First-principles data

With r²SCAN, we obtain for Y2SiO4S (Pbcm) a highest infrared-active longitudinal optical mode frequency of 1017 1/cm.